Compound  Space group  observed  Theory  Result
orthorhombic PdKH2  Cmcm, No. 63  -  r²SCAN  density 3.31 g/cm³; energy above competing phases 2 meV/atom; cohesive energy 2.71 eV/atom; states at Fermi level 0.14 per eV per atom
tetragonal Ru2AcSi2  I4/mmm, No. 139  -  r²SCAN  density 8.48 g/cm³; energy above competing phases -167 meV/atom; cohesive energy 5.98 eV/atom; states at Fermi level 0.31 per eV per atom
orthorhombic FeMnTi  Cmcm, No. 63  -  r²SCAN  density 6.53 g/cm³; cohesive energy 4.32 eV/atom; states at Fermi level 0.58 per eV per atom
RbAg2EuTe4  P4mm  -  r2SCAN+rVV10  density 6.71 g/cm³; energy above competing phases -14 meV/atom; cohesive energy 3.28 eV/atom; states at Fermi level 0.56 per eV per atom
cubic Th4Ge3  Pm-3m, No. 221  -  r²SCAN  density 8.82 g/cm³; energy above competing phases 190 meV/atom; cohesive energy 5.66 eV/atom; states at Fermi level 0.55 per eV per atom
monoclinic NbTlO4  P2/c, No. 13  -  r²SCAN  density 7.79 g/cm³; energy above competing phases -28 meV/atom; cohesive energy 5.35 eV/atom
tetragonal IrOsLaSi2  I-4m2, No. 119  -  r2SCAN+rVV10  density 10.89 g/cm³; cohesive energy 6.97 eV/atom; states at Fermi level 0.432 per eV per atom
tetragonal KHI2  I4/mcm, No. 140  -  r2SCAN+rVV10  density 3.67 g/cm³; energy above competing phases 11 meV/atom; cohesive energy 2.39 eV/atom
Hf3ZnC2  P-3m1  -  GGA-PBE  density 11.45 g/cm³; cohesive energy 6.72 eV/atom; states at Fermi level 0.39 per eV per atom
trigonal EuBPO5  P3_121, No. 152  -  r²SCAN  density 4.92 g/cm³; energy above competing phases -8 meV/atom; cohesive energy 6.08 eV/atom
hexagonal AgIr  P-6m2, No. 187  -  GGA-PBEsol  density 16.37 g/cm³; mean distance to the nearest neighbour 2.718 Å; lattice constant a 2.718 Å; lattice constant c 4.759 Å; mean distance from the Ag site to its 12 nearest neighbours 2.784 Å
tetragonal W3Ta4Ge  I4/mcm, No. 140  -  r²SCAN  density 16.53 g/cm³; cohesive energy 7.50 eV/atom; states at Fermi level 0.41 per eV per atom
tetragonal TlNaF4  I4_1/amd, No. 141  -  r2SCAN+rVV10  density 6.63 g/cm³; cohesive energy 3.59 eV/atom
BaRuP  P4/nmm  -  r2SCAN+rVV10  density 5.54 g/cm³; energy above competing phases -1 meV/atom; cohesive energy 5.13 eV/atom; states at Fermi level 0.59 per eV per atom
monoclinic Sn2Tl2S3  C2/c, No. 15  Sn2Tl2S3 (monoclinic): density 6.54 g/cm³  r2SCAN+rVV10  density 6.44 g/cm³; energy above competing phases -9 meV/atom; cohesive energy 3.47 eV/atom
KIrO3  Pm-3m  KIrO3 (KSbO3 type, Pn-3): density 6.5 g/cm³  r²SCAN  density 7.78 g/cm³; energy above competing phases 171 meV/atom; cohesive energy 4.36 eV/atom; states at Fermi level 0.40 per eV per atom